Computed values

CdAl<sub>2</sub>SiSb<sub>4</sub> in I-42m
functional: r2SCAN+rVV10
computed energy gap: 1.12 eV